compound; space group; functional; result
potarite (HgPd); -; r²SCAN; states at Fermi level with spin-orbit coupling 0.25 per eV per atom
Ca2Ge3Pt4Y; P-4m2; r²SCAN; states at Fermi level with spin-orbit coupling 0.47 per eV per atom
RhSn; P213; r²SCAN; states at Fermi level with spin-orbit coupling 0.22 per eV per atom
Ba2PtSn3; Fmmm; r²SCAN; states at Fermi level with spin-orbit coupling 0.48 per eV per atom
InSn4; Cmmm; r²SCAN; states at Fermi level with spin-orbit coupling 0.48 per eV per atom
CoGa4La2Sn2; I4/mmm; r²SCAN; states at Fermi level with spin-orbit coupling 0.39 per eV per atom
Au2Ga2LaY; P-3m1; r²SCAN; states at Fermi level with spin-orbit coupling 0.44 per eV per atom
LaIrCu4; Cmmm; r²SCAN; "states at Fermi level with spin-orbit coupling 0.31 per eV per atom; cohesive energy with spin-orbit coupling 4.60 eV/atom"
BaCdIO6; P312; r²SCAN; states at Fermi level with spin-orbit coupling 0.63 per eV per atom
AsSb3Te4Y8; R-3m; r2SCAN+rVV10; states at Fermi level with spin-orbit coupling 0.41 per eV per atom
C6TaV5; C2/m; r²SCAN; "states at Fermi level with spin-orbit coupling 0.42 per eV per atom; cohesive energy with spin-orbit coupling 6.90 eV/atom"
AuInSr4; Pnma; r²SCAN; states at Fermi level with spin-orbit coupling 0.71 per eV per atom
GaPtSi; P4/nmm; r²SCAN; states at Fermi level with spin-orbit coupling 0.31 per eV per atom
HfIrZn2; Pmmn; r²SCAN; "states at Fermi level with spin-orbit coupling 0.36 per eV per atom; cohesive energy with spin-orbit coupling 4.39 eV/atom"
Ag3Mg2O6Pt; C2/m; r²SCAN; states at Fermi level with spin-orbit coupling 0.54 per eV per atom
OsTb3; Pnma; r²SCAN; states at Fermi level with spin-orbit coupling 0.63 per eV per atom
Au6Ca2Cu; P-3m1; r²SCAN; states at Fermi level with spin-orbit coupling 0.43 per eV per atom
CuPd2Pt7Sb2; Cmmm; r²SCAN; states at Fermi level with spin-orbit coupling 0.58 per eV per atom
C2Hf4InMg; P-6m2; r²SCAN; states at Fermi level with spin-orbit coupling 0.41 per eV per atom
GaIrNi; P3m1; r²SCAN; states at Fermi level with spin-orbit coupling 0.55 per eV per atom
FePd5Te; P4/mmm; r²SCAN; states at Fermi level with spin-orbit coupling 0.55 per eV per atom
BaPt2Sn; Pnma; r²SCAN; states at Fermi level with spin-orbit coupling 0.51 per eV per atom
Au6HfZr; C2/m; r²SCAN; states at Fermi level with spin-orbit coupling 0.49 per eV per atom
Cr2Pt8W; Immm; r²SCAN; "states at Fermi level with spin-orbit coupling 0.52 per eV per atom; cohesive energy with spin-orbit coupling 5.32 eV/atom"